HSEsol predicts that In4SnS8 in R3m has a conventional cell volume (hexagonal axes) of 897.0 Å³ and a number of formula units Z of 3.
DFT (r2SCAN) gives monoclinic LuOF a unit cell volume (12 atoms) of 159.6 Å³.
r2SCAN+rVV10 gives GdBiI$_{6}$ in P$\bar{3}$1c a unit cell volume of 688.3 Å³, a number of atoms in the cell of 16 and a volume per atom of 43.02 Å³.
r2SCAN+rVV10 gives Cs$_{2}$ZrO$_{3}$ in Cmcm a cell volume V (Z = 4) of 510.5 Å³.
DFT (PBEsol) gives Co$_{6}$ZnGaPb$_{4}$ in P6/mmm a unit cell volume (Z = 1) of 201.7 Å³.
PET-OMAD-S (machine-learned potential) predicts that ScPdAu$_{4}$ in C2/m has a volume of the conventional unit cell (Z = 2) of 200.8 Å³.
DFT (PBE) predicts that Nd$_{5}$Co$_{2}$As in I4/mcm has a unit cell volume (Z = 4) of 800.0 Å³ and a volume per atom of 25.00 Å³.
DFT (r2SCAN) predicts that WCo$_{6}$Ge in Fm$\bar{3}$m has a unit-cell volume of 363.8 Å³ and a number of formula units Z of 4.
DFT (r2SCAN) predicts that NaCrO$_{4}$ in Cmcm has a unit-cell volume of 386.6 Å³, a number of formula units Z of 4 and a volume per atom of 16.11 Å³.
PET-OMat-S (machine-learned potential) predicts that Ba$_{3}$Pd$_{2}$Cd$_{2}$ in Immm has a unit cell volume of 471.0 Å³, a number of atoms in the cell of 14 and a volume per atom of 33.64 Å³.
PBE+U predicts that CaCr$_{3}$V$_{4}$O$_{12}$ in P$\bar{1}$ has a cell volume of 211.8 Å³ and a number of formula units Z of 1.
DFT (r2SCAN) gives Ta3O7F in Imm2 a cell volume V (Z = 4) of 534.6 Å³ and a volume per atom of 12.15 Å³.
optB88-vdW gives Zr$_{4}$TiAg in P4/mmm a unit-cell volume (Z = 1) of 125.8 Å³.
HSEsol predicts that Rb$_{2}$Sn$_{4}$TeI$_{8}$ in I4/m has a unit-cell volume of 1218 Å³ and a number of atoms in the cell of 30.
rev-vdW-DF2 predicts that RbCd$_{5}$ in P6/mmm has a volume of the unit cell (6 atoms) of 169.9 Å³.
r2SCAN+rVV10 predicts that Rb$_{3}$BaBi$_{4}$O$_{12}$ in P4/mmm has a unit-cell volume (Z = 1) of 305.0 Å³.
optB88-vdW predicts that Au$_{2}$MgSiO$_{4}$ in C2/m has a unit-cell volume (Z = 2) of 184.8 Å³.
DFT (PBE) gives CuInHfS$_{3}$ in Cmcm a unit cell volume of 512.4 Å³, a number of formula units Z of 4 and a volume per atom of 21.35 Å³.
MACE-MPA-0 (machine-learned potential) predicts that Ge2COS in Cc has a volume of the conventional unit cell (20 atoms) of 355.4 Å³ and a volume per atom of 17.77 Å³.
DFT (r2SCAN) predicts that TaNb$_{6}$Mo in Cmmm has a unit-cell volume of 282.7 Å³, a number of formula units Z of 2 and a volume per atom of 17.67 Å³.
r2SCAN+U gives CsMgSc$_{7}$Cr$_{8}$F$_{48}$ in R3m a unit cell volume (hexagonal axes) of 2913 Å³ and a number of formula units Z of 3.
hybrid DFT (HSE06) predicts that Ti$_{3}$Sn in Pm$\bar{3}$m has a volume of the unit cell (4 atoms) of 71.26 Å³.
DFT (r2SCAN) predicts that hexagonal La$_{2}$O$_{3}$ has a cell volume V (Z = 1) of 81.90 Å³ and a volume per atom of 16.38 Å³.
PET-OMAD-S (machine-learned potential) predicts that InAl$_{3}$As$_{3}$P in Amm2 has a conventional cell volume of 375.3 Å³ and a number of atoms in the cell of 16.
r2SCAN+D3(BJ)-ATM gives Ca$_{3}$PBr$_{3}$ in Pm$\bar{3}$m a unit cell volume (7 atoms) of 198.6 Å³.
SevenNet-0 (machine-learned potential) predicts that La$_{2}$Pd$_{4}$AsP$_{3}$ in Amm2 has a volume of the conventional unit cell of 368.5 Å³ and a number of formula units Z of 2.
DFT (PBEsol) gives TlCuMgSe2 in I-4m2 a cell volume (10 atoms) of 226.0 Å³.
DFT (PBEsol) predicts that ZnGaHfN$_{3}$ in Cc has a unit cell volume of 302.6 Å³ and a number of atoms in the cell of 24.
PET-OMat-S+D3(BJ) (machine-learned potential) predicts that Mg$_{2}$SnSiN$_{4}$ in Aem2 has a conventional cell volume of 391.9 Å³ and a number of formula units Z of 4.
SevenNet-0+D3(BJ) (machine-learned potential) predicts that LiAgAu$_{2}$I$_{8}$ in P$\bar{1}$ has a cell volume V (12 atoms) of 383.7 Å³ and a volume per atom of 31.98 Å³.
r2SCAN+rVV10 gives (N2H5)(BF4) in C2/c a conventional cell volume of 769.9 Å³, a number of atoms in the cell of 96 and a volume per atom of 8.020 Å³.
DFT (PBE) gives InGaPAs in Cm a unit cell volume of 608.6 Å³ and a number of formula units Z of 6.